Computed values

Task: estimate the r²SCAN result for La2Pt8Sn (Amm2, orthorhombic).
Answer: energy above hull 27 meV/atom, cohesive energy 6.01 eV/atom, states at Fermi level 0.47 per eV per atom, unenhanced Sommerfeld coefficient 12.1 mJ/(mol K²), density 14.85 g/cm³ and formation energy with spin-orbit coupling -0.834 eV/atom